First-principles data

[HSE06+D3(BJ)] InSbSeTe2 (#12): unit cell volume = 565.7 Å³, number of formula units Z = 4
[r2SCAN meta-GGA] γ-tellurium dioxide (#19): unit cell volume = 190.1 Å³, number of formula units Z = 4, volume per atom = 15.84 Å³
[DFT (PBEsol)] InGa3PSb3 (#6): volume of the unit cell = 222.1 Å³, number of formula units Z = 1
[DFT (PBEsol)] CaScTeSe (#160): unit-cell volume (hexagonal axes) = 294.2 Å³, number of formula units Z = 3